Calculated properties

Calculations on CuGaTe2 (110) with a Fe (110) overlayer with r2SCAN+rVV10 (remark: this method failed a lab check: work of separation) yield an interface separation energy of 2.08 J m⁻².